## orthorhombic CoNi$_{2}$Rh in Pmm2
r2SCAN + spin-orbit coupling results
E$_{MCA}$: 0.12 meV per magnetic atom
dimensionless magnetic hardness (κ): 1.15
upper limit of the energy product: 242 kJ/m³
net spin magnetization: 1.10 T